{"compound": "Ti5Co2", "space_group": "C2/c", "system": "+2% uniaxial strain along [010], other dimensions held", "method": "HSE06", "calculated E_g [eV]": 0.00}
{"compound": "AlSiCN", "space_group": "Pmc21", "method": "HSE06", "calculated E_g [eV]": 2.85}